First-principles data

According to PET-OMat-S (machine-learned potential), SnZrSe4 in I-4 has a cell volume V (12 atoms) of 417.5 Å³.
According to PBEsol, Hf4Sn2CN in #164 has a cell volume V of 132.9 Å³ and a number of atoms in the cell of 8.